First-principles data

Crystal & Space group & Theory & Result \\
\hline
TlAlSe$_{2}$ & I4/mcm & GGA-PBEsol & unit cell volume (16 atoms) 402.9 Å³; volume per atom 25.18 Å³ \\
Pb$_{3}$WO$_{5}$BrCl & Cmcm & GGA-PBE & unit cell volume 873.3 Å³; number of atoms in the cell 44 \\
YNb$_{3}$Al$_{8}$ & R3m & GGA-PBEsol & unit cell volume (hexagonal axes) 597.5 Å³; number of atoms in the cell 36; volume per atom 16.60 Å³ \\
Hf7WO16 & Fm-3m & r²SCAN & unit cell volume 1027 Å³; number of formula units Z 4 \\
Ba$_{2}$BiCoO$_{6}$ & I4/mmm & r²SCAN & unit cell volume 282.4 Å³; number of atoms in the cell 20 \\
AlCu & P-6m2 & r²SCAN & unit cell volume 26.51 Å³; number of formula units Z 1 \\
KCd$_{2}$F$_{6}$ & P-31m & r²SCAN & unit cell volume 160.9 Å³; number of formula units Z 1 \\
GeP & R-3m & rev-vdW-DF2 & unit cell volume (hexagonal axes) 261.2 Å³; number of formula units Z 6; volume per atom 21.77 Å³ \\
Y$_{2}$Pd$_{2}$O$_{5}$ & P4$_{2}$/m & r²SCAN & unit cell volume 224.5 Å³; number of formula units Z 2; volume per atom 12.47 Å³ \\
α-CsPbCl$_{3}$ & - & GGA-PBE & unit cell volume 188.0 Å³; number of atoms in the cell 5 \\
RbPdAu$_{3}$C$_{6}$N$_{6}$ & P312 & r²SCAN & unit cell volume 331.9 Å³; number of atoms in the cell 17; volume per atom 19.52 Å³ \\
In$_{3}$GaSe$_{2}$S$_{2}$ & Cm & rev-vdW-DF2 & unit cell volume 393.6 Å³; number of formula units Z 2 \\
In$_{4}$N$_{3}$As & P3m1 & PET-OMat-S (machine-learned potential) & unit cell volume 151.0 Å³; number of formula units Z 1 \\
Ta$_{5}$W$_{4}$Cr & P4/mmm & r²SCAN & unit cell volume 164.6 Å³; number of atoms in the cell 10; volume per atom 16.46 Å³ \\
SrO$_{2}$ & Pna2$_{1}$ & rev-vdW-DF2 & unit cell volume 177.7 Å³; number of formula units Z 4 \\
FeW$_{17}$S$_{36}$ & Amm2 & r2SCAN+rVV10 & unit cell volume 1953 Å³; number of atoms in the cell 108; volume per atom 18.08 Å³ \\
ordered Mg$_{0.5}$Zn$_{0.5}$O & P4/mmm & GGA-PBEsol & unit cell volume 38.24 Å³; number of atoms in the cell 4; volume per atom 9.561 Å³ \\
Sn$_{2}$O & P4$_{2}$/mnm & GGA-PBEsol & unit cell volume (Z = 2) 122.8 Å³; volume per atom 20.47 Å³ \\
Heusler Co2MnSi & Fm-3m & r²SCAN & unit cell volume 174.1 Å³; number of atoms in the cell 16 \\
RbCd$_{4}$As$_{3}$ & C2/m & PET-OMAD-S (machine-learned potential) & unit cell volume 423.7 Å³; number of formula units Z 2 \\
Mg3ZnAl2P2N8 & P1 & r²SCAN & unit cell volume 170.4 Å³; number of formula units Z 1; volume per atom 10.65 Å³ \\
CuNiTe & C2/m & r2SCAN+rVV10 & unit cell volume 210.1 Å³; number of formula units Z 4; volume per atom 17.51 Å³ \\
SiGe$_{5}$N$_{8}$ & Cc & HSE & unit cell volume 671.7 Å³; number of formula units Z 4 \\
ScTaB$_{2}$ & Pmn2$_{1}$ & GGA-PBEsol & unit cell volume 94.64 Å³; number of atoms in the cell 8 \\
Cd$_{2}$Fe$_{3}$Si & R-3m & SevenNet-0 (machine-learned potential) & unit cell volume (hexagonal axes) 261.6 Å³; number of formula units Z 3 \\
Zr$_{2}$TiAu & P4/mmm & r2SCAN+rVV10 & unit cell volume 79.27 Å³; number of formula units Z 1 \\
W$_{3}$MoS$_{2}$Se$_{6}$ & P3m1 & optPBE-vdW & unit cell volume 251.8 Å³; number of formula units Z 1 \\
Cu$_{37}$Ga$_{9}$Si$_{6}$ & R3m & r²SCAN & unit cell volume (hexagonal axes) 1897 Å³; number of formula units Z 3 \\
Heusler-type Mn$_{3}$Si & - & PET-OMATPES (a learned potential that was trained on r2SCAN), at its own relaxed structure and not DFT's & unit cell volume (Z = 4) 179.8 Å³; volume per atom 11.24 Å³ \\
La$_{5}$CdSi$_{2}$ & I4/mcm & r²SCAN & unit cell volume (Z = 4) 976.3 Å³; volume per atom 30.51 Å³ \\
SnGe2N4 & P21/m & r²SCAN & unit cell volume 192.1 Å³; number of atoms in the cell 14 \\
SnPt$_{3}$S$_{2}$Se$_{6}$ & Pm & HSE06+D3 & unit cell volume 267.9 Å³; number of formula units Z 1 \\